1. orthorhombic TiTaSiGe in Pmmm, no. 47: PBE unit cell volume (Z = 2) 127.6 Å³, volume per atom 15.95 Å³
2. InGaNAs in P3m1: PBEsol volume of the conventional unit cell (8 atoms) 151.1 Å³, volume per atom 18.89 Å³
3. hexagonal Mn$_3$GeN$_2$ in P6$_3$/mmc, no. 194: r²SCAN cell volume (12 atoms) 136.5 Å³
4. orthorhombic SrFe$_2$Ga$_5$ in Immm, no. 71: PBEsol unit cell volume (Z = 2) 276.0 Å³, volume per atom 17.25 Å³